DFT results

formula & system & method & zero phonon line (electron capture at charge -3) [eV] & relaxation energy (electron capture at charge -3) [eV] & mean phonon energy (electron capture at charge -3) [meV] & lower bound on the Huang Rhys factor (electron capture at charge -3) & classical barrier to nonradiative capture (electron capture at charge -3) [eV] & emission peak if radiative (electron capture at charge -3) [eV] \\
\hline
K2NiF4-type dicalcium silicate & Si vacancy defect & r2SCAN with HSE06 band edges & 3.55 & 0.97 & 53 & 18.1 & 1.72 & 2.58 \\